Computed values

As4HgIn4Se in R3m, As-on-Se antisite (As_Se) / r²SCAN+rVV10 with HSE06 band edges / transition level above valence band (0/-1): 0.03 eV / transition level below conduction band (0/-1): 0.27 eV
CaHfS3 in Pnma, native Ca interstitial (Ca_i) / HSE06 hybrid DFT (remark: further charges may be stable) / transition level above valence band (+2/+1): 2.32 eV / transition level below conduction band (+2/+1): 0.02 eV / transition level above valence band (+1/0): 2.34 eV / transition level below conduction band (+1/0): 0.00 eV
Ba3P6O6N8 in P-3, F on O's site / r²SCAN with HSE06 band edges (remark: further charges may be stable) / transition level above valence band (+1/-1): 2.85 eV / transition level below conduction band (+1/-1): 3.17 eV
P6S18Zn4 in C2/m, F at the S position (F_S), 8j site at (0.08, 0.35, 0.34) / r²SCAN+rVV10 with HSE06 band edges / transition level above valence band (+1/-1): 1.75 eV / transition level below conduction band (+1/-1): 1.02 eV
Nb2P4O15 in P21, S on O's site, site 2a at 0.16 0.21 0.32 / r²SCAN with HSE06 band edges (remark: further charges may be stable) / transition level above valence band (+4/+3): 0.74 eV / transition level below conduction band (+4/+3): 4.60 eV / transition level above valence band (+3/+2): 1.65 eV / transition level below conduction band (+3/+2): 3.70 eV / transition level above valence band (+2/0): 2.73 eV / transition level below conduction band (+2/0): 2.61 eV
monoclinic HfO2 in P21/c, complex formed by In at the Hf position and the H interstitial (In_Hf–H_i) / PBE0 / transition level above valence band (+1/0): 0.76 eV / transition level above valence band (0/-2): 4.74 eV
Cl6Cs2LiSc in R-3m, Sc-on-Li antisite (Sc_Li) / r²SCAN+rVV10 with HSE06 band edges (remark: further charges may be stable) / transition level above valence band (+2/+1): 3.32 eV / transition level below conduction band (+2/+1): 2.09 eV / transition level above valence band (+1/0): 4.59 eV / transition level below conduction band (+1/0): 0.82 eV
β-Ga2O3 in C2/m, complex formed by Sn at the Ga position and a Ga vacancy (Sn_Ga–V_Ga) / HSE06 hybrid DFT (remark: Sn_Ga–v_Ga(+2) can rearrange into a lower defect; the host may rearrange around Sn_Ga–v_Ga(+2); Sn_Ga–v_Ga can rearrange into a lower defect) / transition level above valence band (+2/0): 1.28 eV / transition level below conduction band (+2/0): 2.90 eV
NbO4Sb in Pna21, W at the Nb position (W_Nb) / HSE06 hybrid DFT / transition level above valence band (+1/0): 2.87 eV / transition level below conduction band (+1/0): 0.86 eV / transition level above valence band (0/-1): 3.28 eV / transition level below conduction band (0/-1): 0.45 eV
Al2As4Ca3 in C2/c, Al-on-As antisite (Al_As), frac. coords [0.11, 0.33, 0.48], Wyckoff symbol 8f / DD-RSH-CAM / transition level above valence band (-1/-2): 1.26 eV / transition level below conduction band (-1/-2): 0.60 eV
BaO8P2Si in C2/m, F at the O position (F_O), 4i position, fractional coordinates 0.32, 0, 0.88 / r²SCAN with HSE06 band edges (remark: further charges may be stable) / transition level above valence band (+1/-1): 4.20 eV / transition level below conduction band (+1/-1): 3.20 eV
AgBiP2S6 in P-1, Cl at the S position (Cl_S), 2i position, fractional coordinates 0.18, 0.82, 0.08 / HSE06 hybrid DFT / transition level above valence band (+1/-1): 1.54 eV / transition level below conduction band (+1/-1): 0.37 eV
AgGaSSe in I212121, Se vacancy (V_Se) / r²SCAN with HSE06 band edges / transition level above valence band (+2/0): 0.63 eV / transition level below conduction band (+2/0): 1.23 eV / transition level above valence band (0/-1): 1.44 eV / transition level below conduction band (0/-1): 0.42 eV / transition level above valence band (-1/-2): 1.82 eV / transition level below conduction band (-1/-2): 0.05 eV
BiO3Sc in C2/c, Sn at the Bi position (Sn_Bi) / HSE06 hybrid DFT / transition level above valence band (+1/-1): 2.39 eV / transition level below conduction band (+1/-1): 1.50 eV
ordered In0.25Al0.75Sb in P-43m, Sb-on-In antisite (Sb_In) / DD-RSH-CAM (remark: further charges may be stable) / transition level above valence band (+2/+1): 0.65 eV / transition level below conduction band (+2/+1): 0.89 eV / transition level above valence band (+1/0): 1.02 eV
La2O2Te in I4/mmm, Te vacancy (V_Te) / DD-RSH-CAM (remark: further charges may be stable) / transition level above valence band (+2/+1): 1.91 eV / transition level below conduction band (+2/+1): 1.15 eV / transition level above valence band (+1/0): 2.45 eV / transition level below conduction band (+1/0): 0.60 eV